Formula & Space group & Method & Result \\
\hline
orthorhombic Cu13Ni3 & Amm2 & r2SCAN meta-GGA & avg. Bader charge (Ni) -0.07 e; avg. Bader charge (Cu) 0.02 e \\
orthorhombic AsBeCsO4 & Pna21 & r2SCAN meta-GGA & avg. Bader charge (Cs) 0.89 e; avg. Bader charge (Be) 1.77 e; avg. Bader charge (As) 2.88 e; avg. Bader charge (O) -1.39 e \\
monoclinic O5Sr2Ti2 & C2/m & r2SCAN+U & avg. Bader charge (Sr) 1.57 e; avg. Bader charge (Ti) 1.91 e; avg. Bader charge (O) -1.39 e \\
tetragonal As2CoTi5 & I4/mcm & r2SCAN meta-GGA & avg. Bader charge (Ti) 1.08 e; avg. Bader charge (Co) -1.78 e; avg. Bader charge (As) -1.82 e \\